GFN1-xTB (tight binding) gives SiGe<sub>7</sub> (P-43m, cubic) a volume of the conventional unit cell of 192.1 Å³ and a number of formula units Z of 1. r²SCAN predicts that ThMgCu<sub>2</sub>Si<sub>2</sub> (P-3m1, trigonal) has a volume of the conventional unit cell (6 atoms) of 103.8 Å³. r²SCAN predicts that Sr<sub>3</sub>IrC<sub>3</sub>P<sub>2</sub>N (Pm, monoclinic) has a volume of the conventional unit cell of 433.8 Å³ and a number of atoms in the cell of 20. MACE-MPA-0 (machine-learned potential) predicts that Ag<sub>3</sub>In (Fmmm, orthorhombic) has a volume of the conventional unit cell (Z = 8) of 607.0 Å³.